Simulation summary

AgSc4Zr [#123] was studied in optB88-vdW, where its atomic volume equals 22.4 Å³ per atom. YZr2N3 [#139] was studied in RPA@r2SCAN, where its formation energy equals -1.85 eV/atom. ZrSnS4 [#12] was studied in BEEF-vdW, where its calculated E_g equals 0.16 eV. TiRh2Li [#123] was studied in LDA (VWN)+SOC, where its calculated E_g equals 0.00 eV. Within HISS, HfZr3Co4Pt4In4 [#215] (spins tetrahedral) is found to have a D(E) averaged from about 0.4 eV below to about 0.4 eV above E_F of 0.151 states/eV per atom and a largest on-site spin moment of 1.905 μB. Within DFT (r2SCAN), Ba2HfO4 [#55] is found to have an elastic stiffness constant C44 of 57.5 GPa, an elastic stiffness constant C55 of 26.7 GPa and an elastic stiffness constant C66 of 50.8 GPa. Within DFT (r2SCAN), NaAlF4 [Cmcm] is found to have an incompressibility of 74 GPa. Within r2SCAN+rVV10, C13H13N5O6 [P-1] is found to have a C 2p electron count per atom (filled states) of 2.7, a normalized first moment of the occupied C 2p projected density of states about the VBM of -5.23 eV, a H 1s electron count per atom (filled states) of 0.6, a normalized first moment of the occupied H 1s projected density of states about the VBM of -6.45 eV, an O 2p electron count per atom (filled states) of 4.5 and a normalized first moment of the occupied O 2p projected density of states about the VBM of -3.42 eV. Within r2SCAN+U, Ba3PaPu2O9 [C2/m] is found to have a size of the spin moment per plutonium atom with spin-orbit interaction included of 3.73 μB. Within DFT (r2SCAN), Co2Al [#63] is found to have a Co 3d projected DOS at the Fermi level (states/eV per Co atom) of 0.86 and an Al 3p projected DOS at the Fermi level (states/eV per Al atom) of 0.20. Within DFT (LDA), TiIn3 [#139] is found to have an atomic volume of 19.8 Å³ per atom. Within DFT (r2SCAN), CuZn2GaSe4 [#160] is found to have a vib. free energy (50 K) of 25 meV per atom, a vib. free energy (100 K) of 20 meV per atom, a vib. free energy (200 K) of -4 meV per atom, a vib. free energy (298 K) of -39 meV per atom, a vib. free energy (600 K) of -190 meV per atom and a vib. free energy (1000 K) of -450 meV per atom. A Cu vacancy defect in Cu2CdSnSe3S [#8] (in the growth that favours it most) was studied in r2SCAN with HSE06 band edges, where its defect formation enthalpy with the Fermi energy at midgap equals 0.46 eV. Within DFT (r2SCAN), LaCrS3 [Pnma] is found to have an electron effective mass m_e* along the b direction of 0.40 m_e, an electron effective mass along a of 0.66 m_e and a c-axis electron effective mass of 0.93 m_e. Within r2SCAN+rVV10, SnTe [Pnma] is found to have a maximum phonon wavenumber of 150 cm-1, an average phonon frequency ⟨ω⟩ of 87 cm-1, a Debye temperature θ_D from the average phonon frequency of 167 K, a max. phononic bandgap width of 13 cm-1, a ZPE of 16.2 meV per atom and a heat capacity per unit mass at constant volume and 298 K of 0.199 J/g·K. When SnTe (Fm-3m) is measured, the Debye temperature is 130 K (approximate). Within hybrid DFT (HSE06), Mg7S2Se2Te3 [#160] (-0.75% biaxial strain in the (11-20) plane) is found to have an out-of-plane strain ε_⊥ for the (11-20) orientation of 0.675 %. Electrons in the conduction band of Ruddlesden-Popper Ba3Zr2S7 [#139] was studied in HSE06 + SOC, where its S at carrier concentration 1e+18 cm⁻³ and T = 300 K equals -424 μV/K, its S at carrier concentration 1e+19 cm⁻³ and T = 300 K equals -230 μV/K and its S at carrier concentration 1e+20 cm⁻³ and T = 300 K equals -79 μV/K. Within DFT (r2SCAN), PrRuSnH2 [#194] is found to have a formation energy of -0.52 eV/atom. The (02-21) surface of Sr4RhO6 [#167] (terminated by O (out of Sr2O2), with Sr2Rh beneath) was studied in DFT (r2SCAN), where its work function equals 3.08 eV. body-centered cubic niobium (110) on a zircon-type hafnium silicate (110) substrate was studied in r2SCAN+rVV10 (remark: this method failed a lab check: work of separation), where its work of interfacial separation equals 1.71 J/m^2. Within DFT (r2SCAN), Mg2TaIr2 [#139] is found to have an atomic volume of 16.8 Å³ per atom. Within optB88-vdW, Sb substituting for As in Nb2BAs [#194] (1 in 8) is found to have a D(E) averaged from about 0.4 eV below to about 0.4 eV above E_F of 0.320 states/eV per atom. Within DFT (r2SCAN), CrN [#63] is found to have a T_CW of -1130 K. CaRu2P2 [I4/mmm] was studied in DFT (r2SCAN), where its vib. free energy (50 K) equals 45 meV per atom, its vib. free energy (100 K) equals 43 meV per atom, its vib. free energy (200 K) equals 31 meV per atom, its vib. free energy (298 K) equals 9 meV per atom, its vib. free energy (600 K) equals -98 meV per atom and its vib. free energy (1000 K) equals -298 meV per atom. Within r2SCAN+rVV10, PdGeSe [#198] is found to have an incompressibility of 114 GPa. Within the study of a defect in DD-RSH-CAM (with r2SCAN+rVV10's lattice and size correction), a H interstitial defect in gugiaite (Ca2BeSi2O7) is found to have a DD-RSH-CAM acceptor transition level of the defect relative to the valence band maximum of 6.00 eV, a depth of the deepest CTL from the closest band edge (DD-RSH-CAM functional) of 3.19 eV, a depth of the hydrogen interstitial donor level below the conduction band edge, from DD-RSH-CAM of 3.19 eV and a DD-RSH-CAM formation energy of H_i⁺ at the VBM referenced to H2 gas of -3.71 eV. Within DFT (r2SCAN), Mg2ZnO3 [Cc] is found to have an incompressibility of 133 GPa. Within MS2, CdGeGa2O5 [#156] (remark: doubtful: it includes the strain energy of another functional's geometry) is found to have a formation energy of -1.26 eV/atom. Within r2SCAN+U, K4TlNp3O12 [Im-3m] is found to have a K 3p electron count per atom (filled states) of 6.0, a normalized first moment of the occupied K 3p projected density of states about E_F of -13.72 eV, a Tl 6s electron count per atom (filled states) of 1.2, a normalized first moment of the occupied Tl 6s projected density of states about E_F of -5.13 eV, a Tl 6p electron count per atom (filled states) of 0.7 and a normalized first moment of the occupied Tl 6p projected density of states about E_F of -4.98 eV. Within SCAN, TaMoWReSe8 [Pmm2] (remark: doubtful: it includes the strain energy of another functional's geometry) is found to have a formation energy of -0.54 eV/atom. SrCu3As2 [#12] was studied in r2SCAN with the coupling to phonons, where its Sommerfeld constant γ from r2SCAN equals 5.52 mJ/(mol K²). Within DFT (r2SCAN), the (01-12) surface of NiFe(PO4)2 [#146] (O-terminated, with O and O beneath and, on the other side, terminated by 2 Ni, with 2 O beneath) is found to have an avg. surface energy γ_s of 0.59 J/m^2 and an average of the principal surface stresses (mean of both faces, tension positive) of 0.4 N/m.